| Formula | Space group | Case | Method | avg. screening shift (Rh 3d5/2) [eV] |
|---|---|---|---|---|
| P1 Pa1 Rh1 | P-6m2, No. 187 | element: Rh | DFT (r2SCAN) | 0.43 |